| Compound | Symmetry | Case | Method | Remark | Result |
|---|---|---|---|---|---|
| CuInS2 | R3m, #160 | conduction-band electrons | r2SCAN + spin-orbit coupling | The undoped crystal's own electrons and holes change the coefficient by 10 μV/K or more up to 10²⁰ per cm³ at 300 K, up to 10²⁰ at 600 K and up to 10²⁰ at 900 K, and the second set's often at heavier doping and lower temperature too. Those values hang on the overlap, and on giving electrons and holes the same relaxation time. r2SCAN can close a real gap. HSE06 gives these bands a gap of 0.02 eV | (PF/τ)_max (300 K) 5.1 ×10¹⁰ W/(m K² s); (PF/τ)_max (600 K) 8.9 ×10¹⁰ W/(m K² s); (PF/τ)_max (900 K) 22 ×10¹⁰ W/(m K² s) |
| WSiO4 | I41md, #109 | using the RuWO4 cell parameters | HSE12s | doubtful | theoretical VBM–CBM gap 1.07 eV |